DFT results

| Formula | Space group | Method | Result |
|---|---|---|---|
| PbAgCs$_2$Br$_5$Cl | I4mm, #107 | DFT-r2SCAN | unit cell volume 699.2 Å³; number of formula units Z 2 |
| Mn$_4$Ca$_3$NaTe$_8$ | P$\bar{3}$m1, #164 | DFT-r2SCAN | volume of the unit cell (16 atoms) 451.7 Å³ |